| Compound | Symmetry | Theory | Result |
|---|---|---|---|
| SnZr₂C MAX phase | P6₃/mmc | r²SCAN | volume of the unit cell (8 atoms) 144.6 Å³; volume per atom 18.08 Å³ |
| MgCa₅TeS₅ | Cm | PBEsol | volume of the unit cell 551.5 Å³; number of atoms in the cell 24; volume per atom 22.98 Å³ |
| PtLaSb | F4̄3m | r²SCAN | volume of the unit cell (Z = 4) 319.8 Å³ |
| Ta₂CaSrN₂O₄ | Pm | r²SCAN | volume of the unit cell 130.1 Å³; number of atoms in the cell 10 |
| CoCO3 | R-3c | CHGNet 0.3.0 (machine-learned potential) | volume of the unit cell (hexagonal axes) 291.3 Å³; number of atoms in the cell 30 |
| RbCoMn3O8 | R3m | r²SCAN+rVV10 | volume of the unit cell (hexagonal axes, 39 atoms) 556.1 Å³ |
| HgPb₃SSe₃ | Pm | HSE06 | volume of the unit cell (Z = 1) 269.1 Å³ |
| In₁₄Mg₄Sb₁₇ | Cm | r²SCAN+rVV10 | volume of the unit cell (70 atoms) 2370 Å³; volume per atom 33.86 Å³ |
| ZrCrGe | P-62m | PET-OMat-S (machine-learned potential) | volume of the unit cell (9 atoms) 149.1 Å³; volume per atom 16.57 Å³ |
| Au₂IBr | C2/m | r²SCAN+rVV10 | volume of the unit cell 481.4 Å³; number of atoms in the cell 16 |
| Sn₂Cu₂Ca | C2/m | SG4 | volume of the unit cell (10 atoms) 207.2 Å³ |
| MnV(BO3)2 | R-3 | PBE | volume of the unit cell (hexagonal axes) 279.3 Å³; number of atoms in the cell 30; volume per atom 9.310 Å³ |